Within MS1, Bi6O8ICl (I4/mmm) (remark: doubtful: it includes the strain energy of another functional's geometry) is found to have a mixing enthalpy with respect to P4/mmm Bi3O4I and P4/mmm Bi3O4Cl of 5.427 meV per atom.

Within r²SCAN+rVV10 shifted to the HSE06 gap, Na2LiIBr6 (P1) is found to have a theoretical absorption edge offset above Eg of 0.16 eV, an E_onset (direct absorption, α = 10/μm) of 2.66 eV, a 589 nm absorption coefficient due to k-conserving transitions of 0.00 per μm and a η_max of an ideal 0.5 μm thick solar cell (direct transitions only) of 11.4 %.